DFT results

We ran r2SCAN+rVV10 on CuBaF4 in Cmc21 and found that its cell volume (24 atoms) is 337.2 Å³ and its volume per atom is 14.05 Å³.